| Compound | Symmetry | Case | Method | Remark | Result |
|---|---|---|---|---|---|
| orthorhombic GeRuO$_{4}$ | No. 65 | - | DFT (r2SCAN) | - | E$_{form}$ -1.45 eV per atom |
| trigonal BaLuO$_{6}$Br | No. 149 | - | DFT (PBEsol) | without LO-TO splitting | maximum zone-center phonon frequency (no LO-TO splitting) 615 1/cm |
| tetragonal Co$_{3}$Al$_{2}$Si | No. 123 | magnetic moments reversed on every other (110) plane | DFT (PBEsol) | - | mass per unit volume 6.531 g/cm³; mean nearest-neighbour distance 2.390 Å |
| trigonal Pt$_{2}$ScO$_{6}$ | No. 162 | - | DFT (r2SCAN) | - | reflectance (λ = 450 nm) 25 %; reflectance (λ = 550 nm) 22 %; reflectance (λ = 633 nm) 18 %; reflectance (λ = 650 nm) 18 % |
| CsCl-type LaHg | No. 221 | - | DFT (r2SCAN) | - | shear modulus G 17.5 GPa; E 47.5 GPa; Poisson's coefficient ν 0.36; mass per unit volume 9.53 g/cm³; B 55.9 GPa; universal anisotropic index 0.58 |
| tetragonal YTi$_{4}$Ir$_{5}$ | No. 123 | - | DFT (r2SCAN) | - | absorption cross section per particle volume (C$_{abs}$/V) for a small sphere immersed in water, 400 to 700 nm 9.4 μm²/μm³; absorption cross section per particle volume (C$_{abs}$/V) for a small sphere immersed in water, 700 to 1350 nm 5.3 μm²/μm³ |
| a-Si$_{26.5}$Ca$_{15.5}$O$_{37.1}$N$_{20.9}$ | - | - | r2SCAN+rVV10 | a learned potential made the glass | mass density ρ$_{m}$ 2.861 g/cm³; E 108.155 GPa; average cation CN 4.744; mean bond length ⟨d⟩ 2.033 Å; formation energy relative to the pure elements -2.443 eV per atom |
| monoclinic TlAc(BO$_{3}$)$_{2}$ | No. 15 | - | DFT (r2SCAN) | - | cell volume per atom 13.1 Å³ per atom |
| cubic TlCrBr$_{3}$ | No. 221 | - | r2SCAN+U+rVV10 | - | absorption cross section per particle volume (C$_{abs}$/V) for a small sphere immersed in water, 400 to 700 nm 1.1 μm²/μm³; absorption cross section per particle volume (C$_{abs}$/V) for a small sphere immersed in water, 700 to 1350 nm 19 μm²/μm³ |
| monoclinic ordered Ga$_{2}$Se$_{1.5}$Te$_{1.5}$ | No. 8 | neutral Se antisite on the Te site ($\mathrm{Se_{Te}}$) (site 2 of 3), 30 atoms per supercell | r2SCAN0 | - | calculated widest DOS gap near the Fermi level E$_{F}$ 2.474 eV; calculated HOMO-LUMO gap 2.474 eV |
| orthorhombic EuBi$_{2}$ | No. 63 | - | r2SCAN+rVV10 | - | E$_{form}$ -0.76 eV per atom |
| rhombohedral ordered Ga$_{0.6}$Al$_{0.4}$P$_{0.8}$Sb$_{0.2}$ | No. 160 | under biaxial strain of -2.25% in the (11-20) plane, other dimensions fixed | SevenNet-0 (machine-learned potential) | - | energy relative to the unstrained structure 11.70 meV per atom; mean biaxial stress (tension positive) -3.940 GPa |
| cubic MnPdSb$_{6}$ | No. 201 | double counting: fixed, kelvin: 600 | PBEsol+DMFT at 600 K with a fixed double counting | - | share of the density of states projected onto magnetic ions at the poorer gap edge in dynamical mean-field theory (0 if there is no gap or a wide band sets it) 0.00 % |
| trigonal Mo$_{6}$B$_{2}$Ge | No. 149 | - | PET-MAD-S 1.6 (machine-learned potential) | - | B$_{0}$ 228 GPa |
| tetragonal MnPt$_{9}$Ga$_{2}$ | No. 123 | - | DFT (r2SCAN) | - | modulus of the Mn atomic spin moment with SO coupling 4.07 Bohr magnetons; net spin moment with SOC 4.52 μB per formula unit |
| triclinic Rb$_{2}$KIF$_{6}$ | No. 2 | - | DFT (r2SCAN) | - | calculated lowest direct bandgap 3.80 eV; calculated SOC-corrected band gap 3.63 eV |
| orthorhombic PbInBr$_{2}$F | No. 59 | - | r2SCAN shifted to the HSE06 gap + SOC | - | static refractive index n(0) 2.30; clamped-ion dielectric permittivity ε(∞) 5.27; index of refraction at 589 nm 2.50; static electronic birefringence 0.162; birefringence (λ = 589 nm) 0.223; E$_{onset}$ (direct absorption, α = 1/μm) 2.70 eV |
| hexagonal YZnGe | No. 194 | - | r2SCAN + SOC | The undoped crystal's own electrons and holes change the coefficient by 10 μV/K or more up to 10²¹ per cm³ at 300 K, up to 10²¹ at 600 K and up to 10²¹ at 900 K, and the second set's often at heavier doping and lower temperature too. Those values, of which some even have their sign reversed, hang on the overlap, and on giving electrons and holes the same relaxation time. r2SCAN can close a real gap. HSE06 gives these bands no gap | σ/τ (undoped, 300 K) 150 ×10¹⁸ per Ω m s; σ/τ (undoped, 600 K) 150 ×10¹⁸ per Ω m s; σ/τ (undoped, 900 K) 150 ×10¹⁸ per Ω m s |
| Ba5In3Ga2Sn | P-6m2 | - | DFT (r2SCAN) | - | interband imaginary permittivity ε″ at 3 eV 15; interband imaginary permittivity ε″ at 5 eV 4.5 |
| tetragonal AlN | No. 136 | T/K = 600 | DFT (r2SCAN) | - | frequency at which the normalised accumulated lattice thermal conductivity reaches 50% 173 1/cm; frequency at which the normalised accumulated lattice thermal conductivity reaches 90% 387 1/cm |
| cubic Ti$_{6}$IrAu | No. 200 | - | DFT (r2SCAN) | - | density of states at the Fermi level with spin-orbit coupling 0.74 per eV per atom |
| R-3c LaAlO3(01-12) on Pca21 Bi2MoO6(100) | - | - | r2SCAN+rVV10 | - | shortest nearest-neighbor distance across the interface 1.92 Å |
| tetragonal EuCo$_{4}$P$_{3}$ | No. 123 | same cell size and shape as EuCu$_{4}$P$_{3}$ | DFT (r2SCAN) | - | mean density of states in a window of roughly ±0.2 eV centred on E$_{F}$ 0.926 states/eV per atom; spin polarization around the Fermi energy 31.26 %; Hill-averaged shear modulus G$_{H}$ 53.52 GPa; Young's modulus (Voigt–Reuss–Hill average) 113.5 GPa; single-crystal elastic constant C11 148.4 GPa; single-crystal elastic constant C12 -20.54 GPa |
| orthorhombic ordered BaTe$_{0.25}$Se$_{0.75}$ | No. 47 | T/K = 300 | r2SCAN+rVV10 | - | phonon thermal conductivity in the a direction inside one 100 nm grain 3.3 W/(m·K); lattice thermal conductivity κ$_{L}$ of an individual 100 nm crystallite along the b axis 3.2 W/(m·K); c-axis κ$_{ph}$ within one 100 nm crystallite 2.9 W/(m·K) |
| monoclinic ordered AgGaS$_{0.5}$Te$_{1.5}$ | No. 5 | 4.5 GPa | DFT (r2SCAN) | - | calculated energy band gap 1.32 eV |
| trigonal Cd$_{2}$ZnS$_{2}$Se | No. 156 | 6 GPa | GW (G₀W₀@LDA) | - | calculated E$_{g}$^dir 1.230 eV |
| beta-SiC | - | vacancy–B defect pair ($\mathrm{Vac_{Si}}$–$\mathrm{B_{Si}}$) | hybrid DFT (HSE06) | B_Si–v_Si(0) can rearrange into a lower defect; B_Si–v_Si can rearrange into a lower defect; v_Si can rearrange into a lower defect | binding energy for Fermi level in the middle of the gap (energy cost of separating the pair) 0.20 eV; binding energy for neutral defects (energy cost of separating the pair) 0.92 eV |
| tetragonal AlGaAs$_{2}$(100) [zincblende (110)]/trigonal CaMg$_{2}$As$_{2}$(10-11) | - | - | r2SCAN+rVV10 | - | interface separation energy 0.544 J m⁻²; shortest nearest-neighbor distance across the interface 2.58 Å; interface dipole potential 1.14 eV |
| orthorhombic U$_{3}$Fe$_{4}$Ge$_{4}$ | No. 71 | - | DFT (r2SCAN) | - | ħω_p 2.29 eV; rms band velocity at the Fermi level 2.02 ×10⁵ m/s; resistivity–mean free path product (ρλ) 23.1 ×10⁻¹⁶ Ω m²; smallest intraband plasma frequency 1.98 eV; largest intraband plasma frequency 2.78 eV; ρ × λ (best axis) 18.3 ×10⁻¹⁶ Ω m² |
| monoclinic La$_{2}$Ti$_{4}$O$_{11}$ | No. 15 | hole carriers | r2SCAN + SOC | - | S at carrier concentration 1e+18 cm⁻³ and T = 900 K 831 uV/K; S at carrier concentration 1e+19 cm⁻³ and T = 900 K 633 uV/K; S at carrier concentration 1e+20 cm⁻³ and T = 900 K 434 uV/K; S at carrier concentration 1e+21 cm⁻³ and T = 900 K 238 uV/K |
| tetragonal BaCa$_{8}$ | No. 139 | - | DFT (r2SCAN) | - | shear modulus G 8.4 GPa; E 21.4 GPa; Poisson's coefficient ν 0.28; mass per unit volume 1.86 g/cm³; B 15.9 GPa; universal anisotropic index 2.5 |
| ScNb2Pd9 | P4/mmm | - | DFT (r2SCAN) | - | ħω_p 2.49 eV; rms band velocity at the Fermi level 2.35 ×10⁵ m/s; resistivity–mean free path product (ρλ) 22.7 ×10⁻¹⁶ Ω m²; smallest intraband plasma frequency 1.81 eV; largest intraband plasma frequency 2.77 eV; ρ × λ (best axis) 18.6 ×10⁻¹⁶ Ω m² |